Computed values

## TlS<sub>3</sub>Cl in R3m
DFT (r2SCAN) results
unit-cell volume (hexagonal axes): 452.2 Å³
number of atoms in the cell: 15

## NaCl-type gallium monotelluride
SevenNet-0 (machine-learned potential) results
conventional cell volume: 220.5 Å³
number of atoms in the cell: 8

## Co<sub>2</sub>ZrNbF<sub>12</sub> in R-3
r²SCAN+U+rVV10 results
volume of the conventional unit cell (hexagonal axes): 637.4 Å³
number of formula units Z: 3

## Mn<sub>4</sub>Pd<sub>9</sub>O<sub>26</sub> in P2/m
r²SCAN+U results
volume of the unit cell: 898.6 Å³
number of formula units Z: 2
volume per atom: 11.52 Å³

## Cd3BeTe4 in P-43m
hybrid DFT (HSE06) results
unit cell volume: 253.4 Å³
number of atoms in the cell: 8

## IrSn<sub>2</sub> in Fm-3m
WC results
unit-cell volume (Z = 4): 256.8 Å³

## SbIn<sub>3</sub>O<sub>6</sub> in P2<sub>1</sub>/m
DFT (r2SCAN) results
cell volume (20 atoms): 260.6 Å³

## ScMgPt in Fddd
DFT-PBE results
unit cell volume (Z = 16): 961.4 Å³
volume per atom: 20.03 Å³